## LuO6Sc3 [P3m1]
optPBE-vdW results
average volume per atom: 11.8 Å^3/atom

## B20 AlPt [P2_13]
r²SCAN results
average Bader volume of Pt: 24.0 Å3
average Bader volume of Al: 5.0 Å3